Calculated properties

Task: estimate the DFT (r2SCAN) result for Ti4N3 [Cmmm].
Answer: electron-phonon-coupling-weighted log-average phonon energy 34.7 meV, clean-limit London penetration depth (r2SCAN) 58 nm, coherence length ξ of the defect-free superconductor calculated with the r2SCAN functional 229 nm, superconducting gap variation over the Fermi surface (r2SCAN) 85 % and r2SCAN product λ⟨ω²⟩ of EPC constant and mean square phonon frequency 880 meV²

Q: What does DFT (r2SCAN) give for MgAg$_6$In [P4/mmm, no. 123]?
A: The crystal density is 9.12 g/cm³, the energy relative to the most stable decomposition products is 4 meV atom⁻¹, the cohesive energy E$_c$ is 2.75 eV atom⁻¹ and the Fermi-level density of states is 0.26 per eV per atom.

Task: estimate the DFT (r2SCAN) result for YPtZn$_2$ [Cmcm, no. 63].
Answer: V/N 18.2 A^3/atom

Task: estimate the DFT (r2SCAN) result for ordered TiFe$_2$Ga$_{0.5}$Al$_{0.5}$ [P4/mmm, no. 123].
Answer: saturation magnetization 0.27 T and spin polarisation at the Fermi level -73 %

Q: What does r2SCAN+rVV10 with HSE06 band edges give for Ag(111) on PbO(001) (litharge structure)?
A: The Schottky barrier Φ$_n$ is 0.69 eV.
When Ag on PbO is measured, the Schottky barrier for electrons is 0.95 eV (300 K, n-type).

Q: What does r2SCAN+U give for Li2V(CO3)2 [P21/c]?
A: The conduction-band effective mass is 3.70 m0.

Q: What does DFT (r2SCAN) give for SrTiSi$_3$O$_9$ [P-6c2, no. 188] (at T = 300 K)?
A: The cutoff frequency for 50% of the phonon heat transport is 77 1/cm and the cutoff frequency for 90% of the phonon heat transport is 356 1/cm.

Task: estimate the DFT (r2SCAN) result for the Mg$_5$Rh$_4$Au (001) surface [P4/mmm, no. 123] (Au termination above Mg).
Answer: work function 4.77 eV

Q: What does DFT (r2SCAN) give for PrK3Sb2O6 [P-3m1, #164]?
A: The electron DOS mass m$_{de}$ is 1.3 m0, the N$_C$ (300 K) is 3.7e+19 cm^-3, the E$_{CB2}$ − E$_{CB1}$ is 0.97 eV, the hole effective mass m$_p$* is 1.5 m0, the valence-band density-of-states effective mass is 1.5 m0 and the effective density of states in the valence band at 300 K is 4.4e+19 cm^-3.

Task: estimate the DFT (r2SCAN) result for Nb$_2$Mo$_8$Ga [C2/m, no. 12].
Answer: ε″ (interband, 0.5 eV) 139, ε″ (interband, 0.75 eV) 83, ε″ (interband, 1 eV) 65, ε″ (interband, 1.25 eV) 55, ε″ (interband, 1.5 eV) 46 and ε″ (interband, 2 eV) 34

Task: estimate the r2SCAN+rVV10 result for amorphous germanium-tellurium-selenium (16 at.% Ge, 63 at.% Te and 21 at.% Se) (remark: a learned potential made the glass; its conductivities tend to be high).
Answer: Cahill-Pohl minimum thermal conductivity at 300 K 0.23 W m-1 K-1, Cahill–Pohl κ$_{min}$(T → ∞) 0.23 W m-1 K-1, P-wave velocity V$_P$ 2.10 km s⁻¹ and S-wave velocity 1.12 km s⁻¹

Q: What does r2SCAN+rVV10 give for CsRbReS$_4$ [P2$_1$/m, no. 11]?
A: The minimum Re–S interatomic distance is 2.17 Å, the minimum Rb–S interatomic distance is 3.28 Å and the minimum Cs–S interatomic distance is 3.52 Å.